First-principles data

When LiWS2 (P-1) is calculated with r2SCAN, the total spin moment is 0.00 μB per formula unit.

We ran r2SCAN on BaSrCrSnO<sub>6</sub> (F-43m) and found that its total spin moment is 2.0 μB per formula unit.

When CaIrB (Cmce) is calculated with r2SCAN, the total spin moment is 0.00 μB per formula unit.

When Heusler Co2FeGe (Fm-3m) is calculated with LAK, the total spin moment is 6.0 μB per formula unit.